Computed values

According to DFT-r2SCAN, hexagonal Ti₂Nb₂V₃Zn₅ intermetallic [No. 187] has a unit cell volume (Z = 1) of 178.7 Å³.
According to DFT-PBEsol, orthorhombic YScAlN₃ (yttrium scandium aluminum nitride) [No. 38] has a cell volume (Z = 4) of 283.0 Å³.
According to DFT-r2SCAN, orthorhombic Li₂ThO₃ (lithium thorium oxide) [No. 71] has a cell volume V of 132.8 Å³ and a number of formula units Z of 2.
At the DFT-r2SCAN level, hexagonal CsTaTe₃ (cesium tantalum telluride) [No. 194] shows a unit-cell volume (10 atoms) of 374.5 Å³ and a volume per atom of 37.45 Å³.
At the DFT-PBEsol level, orthorhombic Ca₂Ga₂O₅ (calcium gallium oxide) [No. 46] shows a cell volume V (Z = 4) of 434.4 Å³ and a volume per atom of 12.07 Å³.
At the DFT-r2SCAN level, Hf3Zr2O10 [R-3m] shows a volume of the unit cell (hexagonal axes) of 484.9 Å³ and a number of formula units Z of 3.
At the DFT-r2SCAN level, orthorhombic Mo₂GaB₂ (molybdenum gallium boride) [No. 65] shows a cell volume (Z = 2) of 110.6 Å³ and a volume per atom of 11.06 Å³.
According to PET-OMat-S (machine-learned potential), orthorhombic Ag₃Cu₃Sn₂ intermetallic [No. 47] has a cell volume of 136.5 Å³, a number of atoms in the cell of 8 and a volume per atom of 17.06 Å³.
According to BEEF-vdW, tetragonal Zr₄MnPd₃ intermetallic [No. 123] has a conventional cell volume (8 atoms) of 146.1 Å³ and a volume per atom of 18.26 Å³.
At the r²SCAN+rVV10 level, Pt3TeS4Se [R3] shows a volume of the conventional unit cell (hexagonal axes, 27 atoms) of 544.3 Å³ and a volume per atom of 20.16 Å³.
According to DFT-PBE, cubic VAg₃ intermetallic [No. 221] has a cell volume of 70.48 Å³ and a number of atoms in the cell of 4.
According to DFT-r2SCAN, rhombohedral TaMoN (tantalum molybdenum nitride) [No. 160] has a volume of the conventional unit cell (hexagonal axes, Z = 3) of 113.9 Å³.
At the DFT-r2SCAN level, tetragonal AgHg₂AlTe₄ (silver mercury aluminum telluride) [No. 121] shows a cell volume (Z = 2) of 527.7 Å³.
At the DFT-r2SCAN level, NbMnP [P-62m] shows a unit cell volume (Z = 3) of 122.4 Å³ and a volume per atom of 13.60 Å³.
At the r²SCAN+U+rVV10 level, orthorhombic SmVO₃ shows a cell volume of 230.6 Å³ and a number of atoms in the cell of 20.
According to DFT-PBEsol, face-centered cubic Pt has a unit cell volume (4 atoms) of 59.89 Å³.
At the DFT-r2SCAN level, monoclinic NbSe₃ (niobium selenide) [No. 11] shows a unit-cell volume (8 atoms) of 176.6 Å³.
At the WC level, trigonal LiAgB₂Si₂ [No. 164] shows a volume of the conventional unit cell of 79.86 Å³, a number of atoms in the cell of 6 and a volume per atom of 13.31 Å³.
At the HSEsol level, monoclinic Ca₇NiSc₁₆Se₃₂ (calcium nickel scandium selenide) [No. 12] shows a volume of the conventional unit cell (112 atoms) of 2720 Å³.
At the DFT-PBE level, cubic Sn₇Si (tin silicide) [No. 215] shows a volume of the conventional unit cell (8 atoms) of 273.6 Å³ and a volume per atom of 34.20 Å³.
At the DFT-PBE level, double perovskite Ba2LiReO6 [Fm-3m] shows a unit cell volume (Z = 4) of 552.4 Å³.
At the PET-MAD-S 1.6 (machine-learned potential) level, rhombohedral Hg₃Cd₅S₈ (mercury cadmium sulfide) [No. 160] shows a cell volume V (hexagonal axes) of 1232 Å³ and a number of formula units Z of 3.
According to MACE-MPA-0 (machine-learned potential), rhombohedral Co₂PtAl₄ intermetallic [No. 166] has a unit cell volume (hexagonal axes, 21 atoms) of 284.1 Å³.
At the DFT-PBE level, Ta2RePd [P4/mmm] shows a unit-cell volume of 66.64 Å³ and a number of atoms in the cell of 4.